DFT results

Formula; Space group; Functional; Result
hexagonal ZnSn3; P63/mmc; SevenNet-l3i5 (machine-learned potential); volume of the unit cell (Z = 2) 203.8 Å³
orthorhombic TiNb6Pt; Amm2; DFT-r2SCAN; "unit-cell volume (16 atoms) 276.3 Å³; volume per atom 17.27 Å³"
Y2CuAu; P21/m; DFT-r2SCAN; "unit-cell volume 182.0 Å³; number of atoms in the cell 8"
tetragonal AgIn3Sb2Te2; P-4m2; vdW-DF-C09; unit cell volume (8 atoms) 277.2 Å³
Pb10Mg2Te5Se6S; I4mm; DFT-r2SCAN; "unit cell volume 1462 Å³; number of formula units Z 2"
orthorhombic ordered HfTa0.5Nb0.5C2; Imm2; PET-OMAD-S (machine-learned potential); unit cell volume (32 atoms) 369.2 Å³
trigonal ZrNbSnC; P-3m1; DFT-r2SCAN; conventional cell volume (8 atoms) 135.6 Å³
orthorhombic Ga10N8AsP; C222; PET-MAD-S 1.6 (machine-learned potential); "unit-cell volume 520.0 Å³; number of atoms in the cell 40"
triclinic Mn6Ga29; P-1; DFT-r2SCAN; "cell volume 1166 Å³; number of atoms in the cell 70"
matlockite-type SrIF; -; rev-vdW-DF2; "unit cell volume 159.1 Å³; number of atoms in the cell 6; volume per atom 26.52 Å³"
diamond (C); -; DFT-r2SCAN; "volume of the conventional unit cell (8 atoms) 45.00 Å³; volume per atom 5.625 Å³"
tetragonal Li3BiS4; I-42m; DFT-HSE06; unit-cell volume (Z = 2) 358.6 Å³
orthorhombic Si2(CN2)N2; Aea2; r2SCAN+rVV10; "unit cell volume (Z = 4) 366.5 Å³; volume per atom 13.09 Å³"
B5N4P; I-4; r2SCAN+D4; "cell volume V (Z = 2) 138.8 Å³; volume per atom 6.939 Å³"
monoclinic Au2Ag8Zn; C2/m; DFT-PBEsol; "cell volume V (Z = 2) 362.4 Å³; volume per atom 16.47 Å³"
AuAg5; P4/mmm; EAM (force field); "volume of the unit cell 101.9 Å³; number of formula units Z 1"